Calculated properties

- Hf₂ZrTaN [P4/mmm, no. 123]: DFT-r2SCAN DOS at the Fermi level (SOC included) 0.54 per eV per atom, cohesive energy per atom with spin-orbit coupling (SOC) 6.74 eV/atom
- PdRhTe [Pnma, no. 62]: DFT-r2SCAN unscreened plasma frequency 3.88 eV, Fermi velocity vF (rms) 4.48 ×10⁵ m/s, ρ0 × λ 15.6 ×10⁻¹⁶ Ω m², minimum plasma frequency 3.32 eV, maximum Drude plasma frequency 4.20 eV, resistivity–mean free path product along the best axis 13.8 ×10⁻¹⁶ Ω m²
- Y₆CmO₁₂ [R3̄, no. 148]: DFT-r2SCAN computed bandgap energy 1.0 eV
- crystalline ZrAlN₂ on top of HfO₂, interfacial oxygen 2 nm⁻²: DFT-r2SCAN (remark: a learned potential made the glass; this method failed its lab check) Φm,eff 3.395 eV
- KCuS [Pnma, no. 62], (001) surface, 9.3 Å film: DFT-PBEsol E_vac − E_VBM 3.6 eV
- Y₂Ag₃SbSe₆ [C2/m, no. 12]: DFT-r2SCAN average electron effective mass 0.43 m_0
- diuranium oxide phosphate (U₂O(PO₄)₂) [Cmce, no. 64]: r2SCAN+U square root of the a-axis mean-square displacement of O at 298 K 0.134 Å, root mean square displacement (RMSD) of O along the crystallographic b axis at 298 K 0.118 Å, root mean square atomic displacement (O, ∥ c, 298 K) 0.109 Å
- ScTi₂Pt₃ [P2/m, no. 10]: DFT-r2SCAN electric field gradient (EFG) Vzz at scandium nuclei -1.50 ×10²¹ V/m², scandium electric field gradient (EFG) asymmetry parameter 0.21, Sc quadrupolar coupling constant CQ (absolute value) 7.99 MHz, frequency of the uppermost Sc NQR line 1.70 MHz